Calculated properties

Task: estimate the r2SCAN result for ZrRuGa (space group P-62m, no. 189).
Answer: main component V_zz of the EFG tensor at Zr 2.96 ×10²¹ V/m², zirconium electric field gradient (EFG) asymmetry parameter 0.59, unsigned quadrupole coupling constant (QCC) of Zr 12.6 MHz, highest nuclear quadrupole resonance frequency of zirconium 3.56 MHz, main component V_zz of the EFG tensor at Ru 8.05 ×10²¹ V/m² and ruthenium electric field gradient (EFG) asymmetry parameter 0.00

Q: What does AM05+SOC give for PdRu₆Sn₄ (space group P3m1, no. 156) (at p = 6 GPa)?
A: The magnetization M is 0.0 μB/atom.

Task: estimate the LDA result for SnGe₄C (space group P3m1, no. 156).
Answer: lowest zone-centre optic mode frequency (negative when imaginary) 48.81 cm-1

Q: What does r2SCAN with HSE06 band edges give for the V_O defect in zinc gallium oxide (ZnGa₂O₄) (space group Imma, no. 74) (Wyckoff site 8h, x = 0, y = 0.01, z = 0.24) (remark: further charges may be stable)?
A: The ZPL position for hole capture by a center of charge +1 is 2.10 eV, the mean phonon energy E_ph for capture of a hole by the +1 charge state is 38 meV, the lower bound on the electron–phonon coupling strength (Huang–Rhys S) for hole capture at defect charge +1 is 29.1, the classical hole capture barrier (q = +1) is 0.22 eV and the luminescence band maximum for radiative capture of a hole by the defect with charge +1 is 0.98 eV.